Computed values

[r²SCAN] Nb5Mo4Co [P4/mmm, tetragonal]: reflectance (450 nm) = 56 %, reflectance (550 nm) = 56 %, reflectance (633 nm) = 61 %, reflectance (650 nm) = 61 %
[r²SCAN] La2PtO4 [Cmce, orthorhombic]: elastic constant (C44) = 80.9 GPa, elastic constant (C55) = 9.4 GPa, elastic constant (C66) = 4.1 GPa
[r²SCAN] RbEuIrH6 [F-43m, cubic]: bulk modulus = 36 GPa
[HSE] Ag2Ti4O9 [C2/m, monoclinic], Ag vacancy (V_{Ag}), site 4i at 0.02 0 0.38 (remark: further charges may be stable): transition level above valence band (0/-1) = 0.48 eV, transition level below conduction band (0/-1) = 2.69 eV
[r²SCAN] Cs3GeAsSe5 [P21/c, monoclinic]: r2SCAN gap without the coupling = 2.22 eV
[r2SCAN+rVV10] Eu3SnI8 [R-3m, rhombohedral]: field gradient Vzz (Sn) = 1.24 ×10²¹ V/m², field gradient's asymmetry (Sn) = 0.00
[r²SCAN] BaCuGe2 [R-3m, rhombohedral]: states at the Fermi level = 0.30 per eV per atom
[r²SCAN] La2IrAg [P21/m]: elastic constant (C46) = 0.0 GPa
[r2SCAN+rVV10] GdSI [Pmmn]: density = 5.02 g/cm³, energy above competing phases = 14 meV/atom, cohesive energy = 4.97 eV/atom [measured: GdSI (hexagonal, P-6): density = 4.98 g/cm³ (X-ray density)]
[PET-OMat-S (machine-learned potential)] In3Al2GaSb6 [C2/m, monoclinic]: lowest optical phonon at the zone centre (negative if imaginary) = 27.52 cm⁻¹
[r²SCAN] Ruddlesden-Popper Ba2SnO4: rms displacement along one axis (O, 0 K) = 6.2 pm, rms displacement along one axis (O, 300 K) = 9.6 pm, rms displacement along one axis (Sn, 0 K) = 2.9 pm, rms displacement along one axis (Sn, 300 K) = 5.8 pm, rms displacement along one axis (Ba, 0 K) = 3.6 pm, rms displacement along one axis (Ba, 300 K) = 8.1 pm
[r²SCAN] Hf4AlSnC2 [P-6m2], 119Sn Mössbauer spectrum: isomer shift against CaSnO3 or SnO2 (Sn) = 2.01 mm/s, quadrupole splitting (Sn) = 2.42 mm/s, field gradient Vzz (Sn) = -29.2 ×10²¹ V/m², field gradient's asymmetry (Sn) = 0.00